Calculated properties

| Formula | Space group | Theory | Remark | Result |
|---|---|---|---|---|
| cubic C (100) grown on orthorhombic SrZrO₃ (101), fit 2 | - | r2SCAN+rVV10 with HSE06 band edges | - | VBM of C relative to SrZrO₃ 2.28 eV; CBM of C relative to SrZrO₃ 2.29 eV |
| Gd2W2O9 | P21/c | r2SCAN shifted to the HSE06 gap | - | long-wavelength limit of the optical refractive index n∞ 2.19; ε_inf 4.78; index of refraction n for 589 nm light 2.24; Δn(λ → ∞) 0.101; 589 nm birefringence 0.117; Vd 28 |
| Y2HfAlN | P4/mmm | r²SCAN | - | Drude plasma energy ħΩ_p 3.99 eV; Fermi velocity vF (rms) 4.22 ×10⁵ m/s; ρ0λ product 13.6 ×10⁻¹⁶ Ω m²; minimum unscreened plasma frequency 3.63 eV; maximum Drude plasma frequency 4.16 eV; best-axis ρλ 12.8 ×10⁻¹⁶ Ω m² |
| Co₂P₂O₇ | P2₁/c | r2SCAN+U | - | rms displacement of Co along the a axis at 298 K 0.097 Å; Co rms displacement from equilibrium along b, ⟨u_b²⟩^(1/2), at 298 K 0.078 Å; Co c-axis RMS displacement at 298 K 0.078 Å; rms displacement of P along the a axis at 298 K 0.066 Å; P rms displacement from equilibrium along b, ⟨u_b²⟩^(1/2), at 298 K 0.066 Å; P c-axis RMS displacement at 298 K 0.071 Å |
| SnNS | P2₁/c | r2SCAN+rVV10 | - | linear pressure coefficient of Eg -57.0 meV/GPa; calculated V(dE_g/dV) 0.69 eV; calculated V(∂Eg^dir/∂V) 0.48 eV; B 12.2 GPa |
| ordered RuAs₁.₅P₀.₅ | Pm | r²SCAN | signs depend on the cell's orientation | piezoelectric constant d11 0.0 pC/N; piezoelectric constant d12 -0.3 pC/N; piezoelectric constant d13 -0.1 pC/N; piezoelectric constant d15 0.0 pC/N; piezoelectric constant d24 -0.8 pC/N; piezoelectric constant d26 -0.7 pC/N |
| hexagonal Tm (0001) covered by α-Tl (0001) | - | r2SCAN+rVV10 | - | work of separation 2.08 J/m²; minimum distance across the interface d_min 3.26 Å; junction contact potential 0.161 eV |
| orthorhombic BaNb₂O₆ (010) covered by fcc Cu (100) | - | r2SCAN+rVV10 | this method failed a lab check: work of separation | work of separation 0.859 J/m² |